According to r2SCAN+rVV10, the (2 0 -1) surface plane of Hg5Se (C2/m, #12) has a surface energy σ of 0.52 J/m2. At the r2SCAN+rVV10 level, Pa2InSb3 (P-4m2, #115) shows an imaginary dielectric function ε2 (interband only) at 0.5 eV of 93, an imaginary dielectric function ε2 (interband only) at 0.75 eV of 35, an imaginary dielectric function ε2 (interband only) at 1 eV of 22, an imaginary dielectric function ε2 (interband only) at 1.25 eV of 20, an imaginary dielectric function ε2 (interband only) at 1.5 eV of 25 and an imaginary dielectric function ε2 (interband only) at 2 eV of 24. At the r²SCAN level, Na3PtH4 (Cmcm) shows a highest phonon frequency ω_max of 2052 cm-1, an average phonon wavenumber of 579 cm-1, a Debye temperature from the mean phonon frequency of 1111 K, a largest phonon band gap of 730 cm-1, a ZPVE of 107.7 meV per atom and a constant-volume specific heat (Cv, 298 K) of 0.488 J/(g K). According to r²SCAN, RbLiHgF4 (P2_1/m, #11) has an E above hull of 45 meV per atom, a crystal binding energy relative to isolated atoms of 3.31 eV per atom, a ρ_calc of 5.66 g/cm3 and a formation enthalpy with spin-orbit coupling of -2.406 eV per atom. At the r2SCAN+rVV10 shifted to the HSE06 gap level, AgScP2S6 (P-31c, #163) shows a direct optical absorption onset E_onset at 1 μm⁻¹ of 3.00 eV, a computed absorption onset energy minus bandgap of 0.04 eV, a direct optical absorption onset E_onset at 10 μm⁻¹ of 3.18 eV, an absorption coefficient at 589 nm from direct transitions of 0.00 per μm and a η_max of an ideal 0.5 μm thick solar cell (direct transitions only) of 4.5 %. According to r2SCAN+rVV10, Ag2PbPdBr8 (P2/m, #10) has an occupied Pd 4d band center relative to the Fermi level of -3.59 eV, an electron occupation of the 4p subshell per bromine atom of 5.3 and an occupied Br 4p band center relative to the Fermi level of -2.41 eV. At the r²SCAN level, NbFeP (Pnma, #62) shows a ⟨V_Bader⟩(Nb) of 12.6 Å³, a ⟨V_Bader⟩(Fe) of 10.5 Å³ and a ⟨V_Bader⟩(P) of 14.6 Å³. According to r²SCAN, iridium(III) sulfide (R-3c, #167) (at 600 K) has a frequency at 50% cumulative lattice thermal conductivity for 100 nm grains of 93 cm-1 and a frequency at 90% cumulative lattice thermal conductivity for 100 nm grains of 154 cm-1. According to r2SCAN+DMFT at 600 K, paramagnetic, TaMoN (P4/nmm) has a DMFT mass enhancement 1/Z of 1.00, a largest unscreened (instantaneous) local moment along one axis within DMFT of 1.69 Bohr magnetons, a largest dynamically screened local magnetic moment along a single axis in the paramagnetic phase (DMFT) of 0.10 Bohr magnetons and a gap in the paramagnetic DMFT spectral function of 0.0 eV. According to r²SCAN, Cu2MnCr3S8 (Pmna, #53) has an elastic constant C11 of 153 GPa, an elastic constant C12 of 65.0 GPa, an elastic constant C13 of 70.1 GPa, an elastic constant C22 of 152 GPa, an elastic constant C23 of 70.0 GPa and an elastic constant C33 of 148 GPa. At the r²SCAN level, Y2Au15In2 (R-3m, #166) shows a density of states at the Fermi level of 0.34 per eV per atom. According to EAM (force field), Ag4Al3 (Immm, #71) (+2% biaxial strain in the (001) plane, other dimensions held) (remark: doubtful: it relaxed to a cell whose proportions differ from the given one's by over 8%) has a lowest zone-centre optic mode frequency (negative when imaginary) of 21.92 cm-1. According to r2SCAN+rVV10, gallium arsenide has a compression modulus of 75 GPa. As measured, it has a bulk modulus of 75.5 GPa (300 K, adiabatic). According to r2SCAN+rVV10 with HSE06 band edges, the R3m InSe(0001)/I4_1/amd CaCrO4(110) heterojunction, lattice match 2 has a barrier height for holes going from the film to the substrate of 2.82 eV and a barrier height for electrons going from the substrate to the film of 0.384 eV. According to r2SCAN+U+rVV10 shifted to the HSE06 gap, Li4VBr6F (Cm, #8) has a RI at 589 nm (12° from the c axis) of 1.87, a principal refractive index at 589 nm (12° from b) of 1.87 and a RI at 589 nm (almost normal to the bc plane) of 1.89. According to r²SCAN, V5MoRu2 (I4/mmm, #139) has a bulk resistivity times mean free path along the axis where the product is largest of 9.26 ×10⁻¹⁶ Ω m². At the r2SCAN+rVV10 level, AgRhTe4 (P2/m) shows an unscreened Drude plasma frequency ħω_p of 2.97 eV, a lowest bare plasma energy over all polarisations of 1.51 eV, a lowest plasmon energy of 17.50 eV, a fraction of incident sunlight absorbed by an opaque specimen of 43 %, a daylight transmittance of a 10 nm film of 23 % and a width of the energy range where the principal components of Re ε differ in sign of 0.00 eV. According to r²SCAN, BaCa2LaPd (P4/mmm, #123) has a width of the energy range where the principal components of Re ε differ in sign of 0.00 eV and a mean ε2 over 800–2500 nm (interband only, no Drude term) of 28. According to HSE, BaCF (C2/m, #12) (+3% shear strain between [100] and [010]) has a computed E_gap of 4.60 eV. At the r²SCAN level, La2NbIr4Si3 (P-4m2, #115) shows a total ms (with SOC) of 0.00 μB per formula unit. At the GGA-PBEsol level, double perovskite LiLa2NbO6 (+1% biaxial strain in the (001) plane, other dimensions held) shows a lowest zone-centre optic mode frequency (negative when imaginary) of 62.30 cm-1, an average ε∞ of 4.982 and a directionally averaged long-wavelength refractive index of 2.232. At the r2SCAN with spin–orbit coupling level, NiMnPdS4 (Imma, #74) shows a spin magnetization of 0.24 T. At the HSE level, Mg3SSe2 (Immm) shows a computed E_gap of 2.90 eV. According to r²SCAN, Sc3RhAl3Si2 (P-62m) has a mean net atomic charge of Sc from Bader analysis of 1.52 e, a mean net atomic charge of Rh from Bader analysis of -3.83 e, a mean net atomic charge of Al from Bader analysis of 1.46 e and a mean net atomic charge of Si from Bader analysis of -2.56 e. According to r²SCAN, Ti4NiZn (P4/mmm, #123) has a bulk resistivity times mean free path along the axis where the product is largest of 24.7 ×10⁻¹⁶ Ω m². At the r²SCAN level, CaPdGe (Pnma, #62) shows a density of states at the Fermi level of 0.48 per eV per atom. At the HISS level, Hf2ZrAl3 (Cmmm, #65) shows a lowest zone-centre optic mode frequency (negative when imaginary) of 131.5 cm-1. At the r2SCAN with spin–orbit coupling level, holes in barium tellurite (P2_1/m, #11) shows a S (900 K, doping 1e+18 cm⁻³) of 783 μV K⁻¹, a S (900 K, doping 1e+19 cm⁻³) of 584 μV K⁻¹, a S (900 K, doping 1e+20 cm⁻³) of 386 μV K⁻¹ and a S (900 K, doping 1e+21 cm⁻³) of 185 μV K⁻¹. According to r2SCAN+rVV10 with HSE06 band edges, oxygen substituting for sulfur (O_S) in CsDyS4 (P4/nbm, #125) (in the growth that favours it most) (remark: further charges may be stable) has a formation energy E_f of the defect with charge 0 for a Fermi level at the top of the valence band of 1.86 eV and a formation energy E_f of the defect with charge -2 for a Fermi level at the top of the valence band of 3.67 eV. At the r2SCAN+rVV10 with HSE06 band edges level, an arsenic-site vacancy (V_As) in K2GeAs2 (Ibam, #72) (in the growth that favours it most) shows a formation energy E_f of the defect with charge +3 for a Fermi level at the top of the valence band of 1.34 eV, a formation energy E_f of the defect with charge +2 for a Fermi level at the top of the valence band of 0.78 eV, a formation energy E_f of the defect with charge +1 for a Fermi level at the top of the valence band of 0.62 eV, a formation energy E_f of the defect with charge 0 for a Fermi level at the top of the valence band of 1.12 eV and a formation energy E_f of the defect with charge -1 for a Fermi level at the top of the valence band of 1.98 eV. At the GGA-PBEsol level, gold substituting for copper (Au_Cu) in Y3Cu (P4/mmm, #123) (12.5% Au) shows a near-Fermi-level density of states (DOS, window half-width ≈ 0.4 eV) of 1.307 states/eV per atom. According to r2SCAN+rVV10, F-43m CuI(110) on P4_2/mnm GeO2(100) has a work of separation W_sep of 0.37 J/m2, a smallest cross-interface atomic separation of 2.15 Å and an interfacial dipole of -0.77 eV.